DFT results

formula & symmetry & case & theory & remark & result \\
\hline
NbMoWSe$_{6}$ & No. 8 & - & HSE06+D3(BJ) & doubtful: it includes the strain energy of another functional's geometry & energy of formation -0.76 eV per atom \\
Ca$_{2}$MgZn$_{3}$In$_{4}$ & No. 115 & - & r2SCAN meta-GGA & - & field gradient Vzz (Ca) 1.13 ×10²¹ V/m²; field gradient's asymmetry (Ca) 0.41; quadrupole coupling size (Ca) 1.12 MHz; highest NQR line (Ca) 0.235 MHz; field gradient Vzz (Mg) -0.77 ×10²¹ V/m²; field gradient's asymmetry (Mg) 0.00 \\
Y(CO3)F & P-62m & - & r2SCAN meta-GGA & - & energy above hull 44 meV/atom; cohesive energy 6.39 eV/atom; density 4.30 g/cm³ \\
tetragonal Na$_{3}$SbS$_{4}$ & No. 114 & - & r2SCAN-L & - & energy of formation -0.91 eV per atom \\
KHf(CO$_{3}$)(PO$_{4}$) & No. 4 & - & r2SCAN meta-GGA & - & energy of formation -2.55 eV per atom \\
Ce$_{3}$PuO$_{8}$ & No. 166 & - & r2SCAN+U & - & other spins edge below the valence band top 0.85 eV; other spins edge above the conduction band bottom 0.03 eV \\
CaRhBi$_{2}$ & No. 63 & - & r2SCAN+rVV10 & - & mean Bader basin volume (Ca) 14.9 Å³; mean Bader basin volume (Rh) 22.8 Å³; mean Bader basin volume (Bi) 30.5 Å³ \\
BaCaMgSbP & No. 36 & - & r2SCAN + SOC & The undoped crystal's own electrons and holes change the coefficient by 10 μV/K or more up to 10¹⁸ per cm³ at 900 K, and the second set's often at heavier doping and lower temperature too. Those values hang on the gap, and on giving electrons and holes the same relaxation time. r2SCAN usually makes a gap too narrow. HSE06 gives these bands a gap of 1.19 eV & undoped Seebeck coefficient (600 K) -251 μV/K; undoped Seebeck coefficient (900 K) -182 μV/K \\
amorphous silicon yttrium oxynitride (Y/(Si+Y) = 0.41, N/(N+O) = 0.23) & - & - & a learned potential & - & density 3.760 g/cm³; number density 75.757 atoms/nm³; mean coordination of the cations 5.071 \\
RuCu$_{3}$Al$_{4}$ & No. 123 & - & HSE06 hybrid DFT & without LO-TO splitting & top optical phonon 408 cm⁻¹ \\
Ti4AlAsN2 & P-6m2 & - & r2SCAN meta-GGA & - & interband ε2 (3 eV) 13; interband ε2 (5 eV) 9.9 \\
Ca$_{3}$TeSe$_{2}$ & No. 164 & positive charge carriers (holes) & r2SCAN + SOC & - & Seebeck coefficient at 300 K (doping 1e+18 per cm³) 419 μV/K; Seebeck coefficient at 300 K (doping 1e+19 per cm³) 230 μV/K; Seebeck coefficient at 300 K (doping 1e+20 per cm³) 85 μV/K; Seebeck coefficient at 300 K (doping 1e+21 per cm³) 27 μV/K \\